DFT results

crystal & space group & system & method & formation energy from the elements [eV atom⁻¹] & lab value \\
\hline
PSCl & Ama2 & - & r2SCAN+D4 & -0.46 & - \\
PtCaSb & Pnma & - & DFT-r2SCAN & -1.09 & - \\
MoLa2O6 & I-42m & - & DFT-r2SCAN & -3.10 & - \\
Al3N2As & I-4m2 & - & PET-MAD-S 1.6 (machine-learned potential) & -0.98 & - \\
AgCsC2 & P4/mmm & - & DFT-r2SCAN & 0.32 & - \\
Os3Ti2Zr & P4/mmm & - & DFT-r2SCAN & -0.70 & - \\
Pb2Mg4CaGe & P4/mmm & - & DFT-PBEsol & -0.23 & - \\
WSiAs & P4/nmm & - & PET-MAD-S 1.6 (machine-learned potential) & -0.08 & - \\
ScTaS2 & P-6m2 & - & r2SCAN+SOC & -1.13 & - \\
HfNiS2 & P63mc & - & DFT-r2SCAN & -1.31 & - \\
IrTeI & P42/mmc & - & rev-vdW-DF2 & -0.10 & - \\
ZrHg3Te2Br6 & C2/m & spin-paired calculation & r2SCAN+rVV10 & -0.91 & - \\
BaGeSiF & P4/nmm & - & r2SCAN+rVV10 & -1.72 & - \\
AuTlSe & Cmcm & - & vdW-DF-cx & -0.15 & - \\
TiHfCN & P4/mmm & - & DFT-r2SCAN & -1.53 & - \\
PtMgF6 & R-3 & - & DFT-HSE06 & -2.32 & - \\
CrLiK2F6 & Fm-3m & - & r2SCAN+U & -3.18 & - \\
KAgF3 & P21/c & - & DFT-r2SCAN & -2.05 & - \\
YLuB2O6 & P-1 & - & DFT-r2SCAN & -3.35 & - \\
Cs2Pt3Te2Se2 & Fmm2 & - & DFT-PBE & -0.68 & - \\
GaNi6Fe & P4/mmm & - & DFT-r2SCAN & -0.20 & - \\
nickel monoxide (NiO) & P4/nmm & - & rev-vdW-DF2 & -0.64 & NiO (Fm-3m): formation enthalpy -57.5 kcal/mol (298 K) \\
VMnCsO4 & F-43m & - & r2SCAN+U & -2.32 & - \\
InCsCl2F2 & P4/mmm & - & DFT-r2SCAN & -2.35 & - \\